DFT results

When a (3 1 0)-oriented Y₂MgNi₂ surface in P4/mbm, no. 127 (no spin) is calculated with DFT (r2SCAN), the work function is 3.4 eV.
When a (101̄0)-oriented PdSn surface in P6₃/mmc, no. 194 (14.1 Å film) is calculated with DFT (PBEsol), the work function is 4.2 eV.
We ran DFT (r2SCAN) on a (0001)-oriented Rh₂Ir₇HgSn₈Bi₂ surface in R3̄m, no. 166 and found that its work function is 4.1 eV.
We ran r2SCAN+SOC on a (101̄0)-oriented V₂W surface in P6₃/mmc, no. 194 (4.2 Å film) and found that its work function is 4.4 eV.